DFT results

crystal & symmetry & system & theory & remark & result \\
\hline
orthorhombic Au$_{4}$ICl$_{3}$ & Cmm2 & - & HSE06 & - & calculated smallest direct gap 2.52 eV; calculated band gap including spin-orbit coupling 2.45 eV; calculated direct gap E$_{g}$,dir with spin-orbit coupling included 2.45 eV \\
Co5Ir2Ga & Amm2 & - & r2SCAN & - & magnetization M 1.35 μB/atom \\
Y4GeSe3 & I4/mmm & - & r2SCAN & - & resistivity × MFP, worst axis 23.6 ×10⁻¹⁶ Ω m² \\
monoclinic barium titanium sulfide BaTiS$_{4}$ & C2/c & - & r²SCAN+rVV10 shifted to the HSE06 gap & - & calculated onset–gap separation (E$_{onset}$ − E$_{gap}$) 0.19 eV; photon energy at which the direct absorption coefficient reaches 10 μm⁻¹ 2.96 eV; coefficient of direct absorption for 589 nm light 0.00 per μm; η$_{max}$ of an ideal 0.5 μm thick solar cell (direct transitions only) 12.4 % \\
tetragonal Mn$_{2}$Au(001)/cubic Sr$_{3}$SnO(100) & - & - & r²SCAN+rVV10 & - & work of separation 1.95 J m⁻²; shortest nearest-neighbor distance across the interface 2.78 angstrom; contact potential difference V$_{CPD}$ 1.69 eV \\
tetragonal Hf$_{3}$Pd intermetallic & P4/mmm & - & r2SCAN & - & electric field gradient V$_{zz}$ at Pd -4.66 ×10²¹ V/m²; Pd-site field-gradient asymmetry parameter 0.00; magnitude of the Pd quadrupole coupling constant 74.4 MHz; highest nuclear quadrupole resonance frequency of palladium 22.3 MHz \\
tetragonal Sc$_{4}$CGa$_{2}$ & I4/mmm & in the unit cell of Y$_{4}$CGa$_{2}$ & AM05 & doubtful: the average over energy may be far from the value at the Fermi level itself, and can even change the other way & density of electronic states g(E) within roughly 0.2 eV on either side of the Fermi level 0.302 states/eV per atom \\
monoclinic Ca$_{8}$PdGa$_{2}$ intermetallic & C2/m & - & r2SCAN & - & ε′(633 nm) -5.3; Im(ε) at 633 nm 12 \\
orthorhombic tantalum niobium oxide TaNb$_{8}$O & Fmmm & - & r2SCAN & - & density 9.26 g/cc; atomisation energy per atom 6.62 eV atom⁻¹; density of states at the Fermi level 0.744 per eV per atom \\
trigonal lanthanum magnesium antimonide LaMg$_{2}$Sb$_{2}$ & P-3m1 & - & r²SCAN+rVV10 & - & imaginary dielectric function ε$_{2}$ (interband only) at 3 eV 11; imaginary dielectric function ε$_{2}$ (interband only) at 5 eV 11 \\
tetragonal strontium titanium nitride SrTiN$_{2}$ & P4/nmm & N vacancy (VN), Wyckoff site 2a, x = 0.75, y = 0.25, z = 0 & r²SCAN with HSE06 band edges & - & ZPL (h⁺ capture at q = +1) 1.00 eV; average phonon energy ⟨ħω⟩ for hole trapping at a defect of charge +1 65 meV \\
cubic YbHg(110)/orthorhombic ruthenium diantimonide (110) interface & - & - & r²SCAN+rVV10 with HSE06 band edges & this method failed a lab check: a barrier's change between two metals on one substrate & electron Schottky barrier -0.0488 eV; hole Schottky barrier 0.570 eV \\
trigonal Pt$_{3}$Au$_{2}$ intermetallic & P-3m1 & under biaxial strain of +1% in the (11-20) plane & r2SCAN & - & V/N 16.3 Å3/atom \\
orthorhombic cobalt tellurite & Pnma & T = 600 K & r²SCAN+U & - & a-axis lattice thermal conductivity 1.8 W m⁻¹ K⁻¹; LTC along the b-axis 2.3 W m⁻¹ K⁻¹; lattice thermal conductivity along [001] 1.6 W m⁻¹ K⁻¹ \\
tetragonal HgMgSeTe & P-4m2 & - & PBEsol+SOC & - & calculated band gap 0.23 eV \\
La3Rh2B2N3 & I4/mmm & - & r2SCAN & - & ε′(633 nm) 11; Im(ε) at 633 nm 8.7 \\